Zn5Ca2Ge3 [P-4m2, no. 115] was studied in r²SCAN, where its reflectance at 450 nm equals 64 %, its reflectance at 550 nm equals 57 %, its reflectance at 633 nm equals 62 % and its reflectance at 650 nm equals 62 %.